First-principles data

Y2CoIrAl4 (Amm2) by r²SCAN → Bader volume averaged over Y sites 15.9 Å^3, Bader volume averaged over Co sites 28.1 Å^3, Bader volume averaged over Ir sites 36.6 Å^3, Bader volume averaged over Al sites 12.6 Å^3
Am2Zr2O7 (Fd-3m) by r²SCAN → Bader volume averaged over Am sites 17.6 Å^3, Bader volume averaged over Zr sites 10.1 Å^3, Bader volume averaged over O sites 13.7 Å^3
Au4In2SnSb (Fmmm) by r²SCAN → Bader volume averaged over Au sites 25.6 Å^3, Bader volume averaged over In sites 19.1 Å^3, Bader volume averaged over Sn sites 20.3 Å^3, Bader volume averaged over Sb sites 22.8 Å^3
BaSrCu10 (Pmmm) by r²SCAN → Bader volume averaged over Ba sites 23.5 Å^3, Bader volume averaged over Sr sites 17.5 Å^3, Bader volume averaged over Cu sites 15.3 Å^3